[r²SCAN+rVV10] AgCuCl6 (No. 2): ΔE to next VB (same spin) = 0.17 eV